According to r2SCAN, harmonic, Li3H2F [Cmc2_1, No. 36] has an ω_upper/ω_lower of the lowest phonon gap (r2SCAN, 1 if none) of 1.24, a zero-point vibrational energy (ZPVE) from the r2SCAN meta-GGA of 100.5 meV atom⁻¹ and a r²SCAN-calculated S_vib at 298 K of 77.4 J/(mol K). According to PET-MAD, harmonic, on a structure that the potential relaxed and DFT didn't, PbCl2 (lead chloride) [Fm-3m, No. 225] has an ω_upper/ω_lower of the lowest phonon gap (MLIP, 1 if none) of 1, a zero-point energy from a machine-learned potential of 19.6 meV atom⁻¹ and a S_vib (298 K, MLIP) of 139.2 J/(mol K). Experimentally, PbCl2 (orthorhombic, Pnma) has a standard entropy of 136 J/(mol K) (298 K). At the harmonic phonons (r2SCAN+U, with PBEsol+U's Born charges) level, Li3CoF5 [P3, No. 143] shows an ω_upper/ω_lower of the lowest-lying phonon gap (r2SCAN+U, 1 if none) of 1, a zero-point vibrational energy (ZPVE) calculated with r2SCAN+U of 56.3 meV atom⁻¹, a r2SCAN+U vibrational entropy S_vib at 298 K of 181.8 J/(mol K) and a phonon heat capacity at 298 K in the harmonic approximation (r2SCAN+U) of 185.4 J/(mol K). At the DFT-PBEsol level, zinc-blende silicon carbide (SiC) shows an isotropically averaged linear thermal expansion coefficient (TEC) at 300 K of 2.344 ppm/K, a mean Gruneisen parameter ⟨γ⟩ (300 K) of 0.712, a constant-pressure heat capacity (Cp) at 300 K of 27.30 J/(mol K) and an entropy at 298.15 K of 17.022 J/(mol K). In experiments on it, the linear thermal expansion coefficient is 4.5 10⁻⁶/K (β), the heat capacity is 27 J/(mol K) (3C, 298 K) and the standard entropy is 16.61 J/(mol K) (cubic, beta, 298.15 K). In experiments on SiC (phase not stated), the Grüneisen parameter is 0.76 (300 K). According to PET-OMAD-S (machine-learned potential), anatase-type SnO2 [I41/amd] has an entropy at 298.15 K of 59.25 J/(mol K). Experiment gives SnO2 (P42/mnm) a standard entropy of 49 J/(mol K) (298 K). According to PET-OMAD-S (machine-learned potential), zinc-blende SiGe has an isotropically averaged linear thermal expansion coefficient (TEC) at 300 K of 3.602 ppm/K, a mean Gruneisen parameter ⟨γ⟩ (300 K) of 0.488, a constant-pressure heat capacity (Cp) at 300 K of 43.30 J/(mol K) and an entropy at 298.15 K of 52.20 J/(mol K). According to a learned potential, harmonic, at constant volume, on a structure that the potential relaxed and DFT didn't, Li4Fe2Zr2O9 [Cmmm, No. 65] has a harmonic vibrational heat capacity at T = 298 K using a machine-learning force field (MLFF) of 321 J/(mol K). At the DFT-PBEsol level, Heusler ScPd2In [Fm-3m, No. 225] shows a softest optical mode frequency at q = 0 (negative if unstable) of 97.05 cm-1, an isotropically averaged linear thermal expansion coefficient (TEC) at 300 K of 13.48 ppm/K, a mean Gruneisen parameter ⟨γ⟩ (300 K) of 2.332, a constant-pressure heat capacity (Cp) at 300 K of 100.16 J/(mol K) and an entropy at 298.15 K of 158.16 J/(mol K).